DFT results

- WNbSi4 (No. 22): DFT-PBEsol cell volume V 334.3 Å³, number of formula units Z 4
- NbTa2Si6 (No. 21): PET-OMAD-S (machine-learned potential) volume of the conventional unit cell 258.1 Å³, number of atoms in the cell 18
- ReMo3S8 (No. 44): GFN1-xTB (tight binding) (remark: doubtful: it relaxed to a cell whose proportions differ from the given one's by over 8%) unit cell volume 425.7 Å³, number of formula units Z 2, volume per atom 17.74 Å³
- Mn5Os3 (Cmmm): DFT-r2SCAN conventional cell volume (16 atoms) 215.4 Å³